Sr3Al2As4 in C2/c by r2SCAN+rVV10 → LTC in the direction of easiest heat flow at 300 K from the phonon Boltzmann equation at the r2SCAN level 2.23 W m⁻¹ K⁻¹
Ru₃CoSb₉Te₃ in R3̄ by r2SCAN → LTC in the direction of easiest heat flow at 300 K from the phonon Boltzmann equation at the r2SCAN level 10.52 W m⁻¹ K⁻¹, r2SCAN lattice thermal conductivity for 50 nm grains normalized to the bulk value at 300 K 29 %
Ca₂BiTaO₆ (calcium bismuth tantalum oxide) in P2₁, temperature: 300 by r2SCAN → LTC in the direction of easiest heat flow at 300 K from the phonon Boltzmann equation at the r2SCAN level 2.19 W m⁻¹ K⁻¹, average lattice thermal conductivity κL at 300 K without isotope scattering (Boltzmann transport equation, r2SCAN) 2.02 W m⁻¹ K⁻¹, fractional four-phonon contribution to the inverse lifetime of heat-carrying phonons at 300 K from Boltzmann transport theory at the r2SCAN level 12.3 %, κ-weighted median phonon MFP (r2SCAN, BTE, 300 K) 30.9 nm, a-axis lattice thermal conductivity at 300 K (r2SCAN, phonon BTE) 2.15 W m⁻¹ K⁻¹, component of the lattice thermal conductivity tensor along b at 300 K (DFT-r2SCAN, BTE) 2.01 W m⁻¹ K⁻¹
Ga₄ZnP₄S in R3m, temperature: 300, grain: 20 by r2SCAN → LTC in the direction of easiest heat flow at 300 K from the phonon Boltzmann equation at the r2SCAN level 36.78 W m⁻¹ K⁻¹, average lattice thermal conductivity κL at 300 K without isotope scattering (Boltzmann transport equation, r2SCAN) 36.70 W m⁻¹ K⁻¹, fractional four-phonon contribution to the inverse lifetime of heat-carrying phonons at 300 K from Boltzmann transport theory at the r2SCAN level 10.1 %, κ-weighted median phonon MFP (r2SCAN, BTE, 300 K) 446.7 nm, a-axis lattice thermal conductivity at 300 K (r2SCAN, phonon BTE) 36.78 W m⁻¹ K⁻¹, component of the lattice thermal conductivity tensor along b at 300 K (DFT-r2SCAN, BTE) 36.78 W m⁻¹ K⁻¹